formula; symmetry; method; remark; result
GeCN2; P63/mmc; DFT (PBEsol); -; "unit cell volume 105.8 Å³; number of atoms in the cell 8"
Al2InPSb2; Imm2; MS-PBEl; -; volume of the unit cell (Z = 2) 340.4 Å³
ZrHf2GeO8; I-42m; r2SCAN meta-GGA; -; volume of the conventional unit cell (Z = 2) 261.1 Å³
TaTi2W3Al2; C2; PET-OMAD-S (machine-learned potential); -; unit cell volume (Z = 2) 250.2 Å³
MoCrV10; C2/m; HSE06 hybrid DFT; doubtful: it relaxed to a cell whose proportions differ from the given one's by over 8%; "unit cell volume 314.1 Å³; number of formula units Z 2"
FeO3; Pm-3m; r2SCAN meta-GGA; -; "unit cell volume 47.04 Å³; number of atoms in the cell 4; volume per atom 11.76 Å³"
BeAu; P2_13; DFT (PBEsol); -; unit cell volume (8 atoms) 102.4 Å³
GaLaSe2; Pmn2_1; r2SCAN meta-GGA; -; "unit cell volume (8 atoms) 200.6 Å³; volume per atom 25.08 Å³"
ordered Sn0.25Si0.25Ge0.5; P3m1; PET-OMat-S (machine-learned potential); -; "conventional cell volume 309.8 Å³; number of atoms in the cell 12"
WTe2; R3m; r²SCAN+rVV10; -; "conventional cell volume (hexagonal axes) 233.5 Å³; number of formula units Z 3"
Ga4Ti2Dy; I4/mmm; r2SCAN meta-GGA; -; "conventional cell volume 247.0 Å³; number of atoms in the cell 14; volume per atom 17.64 Å³"
Fe4MnV; P6_3mc; DFT (PBEsol); doubtful; cell volume (12 atoms) 134.7 Å³